Simulation summary

| formula | symmetry | system | method | result |
|---|---|---|---|---|
| Pt5P2 | C2/c | no spin | PBE | mass per unit volume 14.67 g/cm³; cohesive energy (E_coh) 5.19 eV atom⁻¹; Fermi-level density of states 0.32 per eV per atom |
| ScTi3Se8 | P-3m1 | - | r2SCAN | mass per unit volume 4.89 g/cm³; E_hull (compound itself excluded from the hull) 46 meV/atom; cohesive energy (E_coh) 4.53 eV atom⁻¹; Fermi-level density of states 0.24 per eV per atom |
| LiBH3 | C2/m | - | PBEsol | mass per unit volume 0.98 g/cm³ |
| lithium titanium silicate (Li2TiSiO5) | P4/nmm, #129 | - | r2SCAN | mass per unit volume 3.11 g/cm³; E_hull (compound itself excluded from the hull) -16 meV/atom; cohesive energy (E_coh) 5.92 eV atom⁻¹ |
| molybdenum triboride (MoB3) | R-3m, #166 | - | r2SCAN | mass per unit volume 6.31 g/cm³; E_hull (compound itself excluded from the hull) 36 meV/atom; cohesive energy (E_coh) 6.35 eV atom⁻¹; Fermi-level density of states 0.27 per eV per atom |
| MgHfN2 | I41/amd | - | r²SCAN+rVV10 | mass per unit volume 8.65 g/cm³; E_hull (compound itself excluded from the hull) -158 meV/atom; cohesive energy (E_coh) 6.27 eV atom⁻¹ |
| RbCoBr3 | P63/mmc, #194 | - | r²SCAN+rVV10 | mass per unit volume 4.46 g/cm³; E_hull (compound itself excluded from the hull) -3 meV/atom; cohesive energy (E_coh) 3.25 eV atom⁻¹ |
| Na3H5O2(SO4)2 | P-1, #2 | - | PBE | mass per unit volume 1.74 g/cm³; E_hull (compound itself excluded from the hull) 30 meV/atom; cohesive energy (E_coh) 4.04 eV atom⁻¹ |
| MgFe2As2 | P2/c, #13 | - | r2SCAN | mass per unit volume 5.34 g/cm³; cohesive energy (E_coh) 3.60 eV atom⁻¹; Fermi-level density of states 0.292 per eV per atom |
| copper(II) hexafluorozirconate (CuZrF6) | I4/mmm, #139 | - | r2SCAN | mass per unit volume 3.42 g/cm³; E_hull (compound itself excluded from the hull) 51 meV/atom; cohesive energy (E_coh) 5.02 eV atom⁻¹ |
| YThMn4 | F-43m | - | r2SCAN | mass per unit volume 7.45 g/cm³; cohesive energy (E_coh) 3.88 eV atom⁻¹; Fermi-level density of states 0.68 per eV per atom |
| cesium nickel chloride (CsNiCl3) | P63/mmc, #194 | - | r²SCAN+rVV10 | mass per unit volume 3.85 g/cm³; E_hull (compound itself excluded from the hull) -59 meV/atom; cohesive energy (E_coh) 3.61 eV atom⁻¹ |
| LiScPtSn | F-43m | - | r2SCAN | mass per unit volume 8.92 g/cm³; E_hull (compound itself excluded from the hull) -82 meV/atom; cohesive energy (E_coh) 4.64 eV atom⁻¹ |
| TlCrSe2 | P63/mmc | - | BEEF-vdW | mass per unit volume 6.97 g/cm³; Fermi-level density of states 0.15 per eV per atom |
| LiAlVF6 | P312, #149 | - | r²SCAN+U | mass per unit volume 3.63 g/cm³ |
| LiAgF6 | R-3, #148 | - | r2SCAN | mass per unit volume 4.00 g/cm³; E_hull (compound itself excluded from the hull) -13 meV/atom; cohesive energy (E_coh) 2.66 eV atom⁻¹ |